Compound & Symmetry & Case & Method & Remark & Result \\
\hline
tetragonal V$_2$ZnO$_4$ & - & Se-for-Zn substitution (Se$_{\mathrm{Zn}}$), 1 of 4 replaced & GGA-PBEsol & not the ground state & density of states within about 0.4 eV of the Fermi level 0.523 states/eV per atom; spin polarisation near the Fermi level 56.43 %; net spin moment of the cell 11.82 μB; largest spin moment on one atom 1.480 μB \\
Tl$_2$O$_2$FI & Pmm2, no. 25 & - & r2SCAN+D3(BJ) & - & density of states within about 0.4 eV of the Fermi level 0.120 states/eV per atom; highest zone-centre vibration of the computed cell 562.5 cm⁻¹ \\
Ni$_3$PtGeSi$_3$ & R3, no. 146 & - & GGA-PBEsol & - & density of states within about 0.4 eV of the Fermi level 0.402 states/eV per atom \\
InAg$_4$Au & P$\bar{1}$, no. 2 & - & r²SCAN & - & density of states within about 0.4 eV of the Fermi level 0.282 states/eV per atom \\
BiAuOS & Cmme, no. 67 & Mg-for-Bi substitution (MgBi), 1 of 8 replaced & r2SCAN+SOC & - & density of states within about 0.4 eV of the Fermi level 0.125 states/eV per atom \\
Ba3Pt7Cu2 & R-3m & neutral Pt-on-Cu antisite, 36-atom cell & r²SCAN & - & density of states within about 0.4 eV of the Fermi level 0.436 states/eV per atom \\
VNb$_4$ZrN$_6$ & R3, no. 146 & - & GGA-PBEsol & - & density of states within about 0.4 eV of the Fermi level 0.323 states/eV per atom; shear modulus (Hill average) 193.1 GPa; Young's modulus (Hill average) 483.0 GPa; elastic constant C11 579.6 GPa; elastic constant C12 213.3 GPa; elastic constant C13 169.0 GPa \\
AgPd$_6$Pt & P4/mmm, no. 123 & - & GGA-PBEsol & - & density of states within about 0.4 eV of the Fermi level 1.481 states/eV per atom \\
Al$_5$NiMo$_2$ & P4/mmm, no. 123 & neutral antisite Ni on the Al sublattice (NiAl) (next to 8 Al and 4 Mo), periodic cell with 32 atoms & vdW-DF3-opt2 & - & density of states within about 0.4 eV of the Fermi level 0.746 states/eV per atom \\
Pt$_8$VNb$_3$ & Immm, no. 71 & - & vdW-DF & - & density of states within about 0.4 eV of the Fermi level 0.577 states/eV per atom \\
In$_5$CaO$_8$ & F$\bar{4}$3m, no. 216 & neutral missing O atom (VO) (next to 1 Ca and 3 In), periodic cell with 56 atoms & GGA-PBEsol & - & density of states within about 0.4 eV of the Fermi level 0.100 states/eV per atom \\
Cu$_2$Zr$_2$GeSiSb$_2$ & P$\bar{4}$m2, no. 115 & neutral antisite Cu on the Zr sublattice (CuZr), periodic cell with 32 atoms & HISS & - & density of states within about 0.4 eV of the Fermi level 0.242 states/eV per atom \\
Sn$_6$Ru$_5$Co & C2/m, no. 12 & under biaxial strain of +2.4% in the (001) plane, other dimensions fixed & HSE & doubtful: the cell isn't fully relaxed & density of states within about 0.4 eV of the Fermi level 0.331 states/eV per atom; spin polarisation near the Fermi level -27.15 %; largest spin moment on one atom 2.004 μB; energy relative to the unstrained cell -3.664 meV/atom; mean in-plane stress, positive in tension 6.653 GPa \\
HfScSb & P4/nmm, no. 129 & neutral antisite Sb on the Sc sublattice (SbSc), periodic cell with 24 atoms & GGA-PBEsol & - & density of states within about 0.4 eV of the Fermi level 0.802 states/eV per atom \\
Sn$_4$VTe$_{10}$ & P$\bar{3}$m1, no. 164 & - & HSE06+D3(BJ) & - & density of states within about 0.4 eV of the Fermi level 0.377 states/eV per atom; spin polarisation near the Fermi level 2.40 %; largest spin moment on one atom 2.087 μB \\
Ba7Al13 & P-3m1 & Ga substituting for Al (6-fold site), 1 in 26 & GGA-PBEsol & - & density of states within about 0.4 eV of the Fermi level 0.483 states/eV per atom \\